DFT results

[r²SCAN+rVV10] TlAgBiBr5 (C2/c): unit cell volume = 1059 Å³, number of formula units Z = 4
[r²SCAN+U] monoclinic Li3FeO4 (lithium iron oxide) (P2/c): unit-cell volume = 130.7 Å³, number of formula units Z = 2